{"formula": "LuSi", "sg": "Cmcm", "xc": "BLYP", "conventional cell volume (Z = 4) [Å³]": 166.9, "volume per atom [Å³]": 20.86}
{"formula": "monoclinic Bi4AuAgK4Cs6", "sg": "C2/m, No. 12", "xc": "r2SCAN meta-GGA", "conventional cell volume [Å³]": 1396, "number of formula units Z": 2}
{"formula": "MnAg2Ga", "sg": "P4/mmm", "xc": "PET-OMat-S (machine-learned potential)", "cell volume [Å³]": 66.11, "number of atoms in the cell": 4}
{"formula": "HfGeO4", "sg": "C2/m", "xc": "SevenNet-0 (machine-learned potential)", "volume of the unit cell [Å³]": 314.5, "number of formula units Z": 4}
{"formula": "orthorhombic Sn2W", "sg": "Fddd, No. 70", "xc": "r²SCAN+rVV10", "cell volume [Å³]": 992.0, "number of atoms in the cell": 48}
{"formula": "cubic ZrK2PoO6", "sg": "Fm-3m, No. 225", "xc": "DFT (PBEsol)", "cell volume V [Å³]": 557.8, "number of formula units Z": 4}
{"formula": "monoclinic SnPb5SeS5", "sg": "Pm, No. 6", "xc": "DFT (PBEsol)", "unit cell volume [Å³]": 308.5, "number of atoms in the cell": 12, "volume per atom [Å³]": 25.71}
{"formula": "monoclinic Hf2WNbO8", "sg": "Cm, No. 8", "xc": "DFT (PBEsol)", "cell volume (Z = 2) [Å³]": 307.4, "volume per atom [Å³]": 12.81}
{"formula": "rhombohedral SnGe", "sg": "R-3m, No. 166", "xc": "DFT (PBEsol)", "volume of the conventional unit cell (hexagonal axes, 12 atoms) [Å³]": 342.4}
{"formula": "cubic Ba2XeO6", "sg": "Fm-3m, No. 225", "xc": "DFT (PBE)", "unit-cell volume [Å³]": 595.4, "number of formula units Z": 4}
{"formula": "rhombohedral strontium stannate", "sg": "R-3, No. 148", "xc": "DFT (PBEsol)", "cell volume (hexagonal axes, 30 atoms) [Å³]": 440.9, "volume per atom [Å³]": 14.70}
{"formula": "tetragonal SnV4Ta3", "sg": "P4/mmm, No. 123", "xc": "r2SCAN meta-GGA", "unit-cell volume [Å³]": 130.0, "number of atoms in the cell": 8, "volume per atom [Å³]": 16.25}
{"formula": "hexagonal Hf3N", "sg": "P6322, No. 182", "xc": "DFT (PBEsol)", "cell volume [Å³]": 135.4, "number of formula units Z": 2}
{"formula": "orthorhombic Cu3Sr2S4O", "sg": "Imm2, No. 44", "xc": "DFT (PBEsol)", "unit cell volume (20 atoms) [Å³]": 360.2}
{"formula": "trigonal Zn5Mg3S7Se", "sg": "P3m1, No. 156", "xc": "PET-MAD-S 1.6 (machine-learned potential)", "volume of the unit cell (16 atoms) [Å³]": 337.9, "volume per atom [Å³]": 21.12}
{"formula": "tetragonal Fe2Pt5Ni", "sg": "I4/mmm, No. 139", "xc": "HISS", "cell volume (16 atoms) [Å³]": 230.5}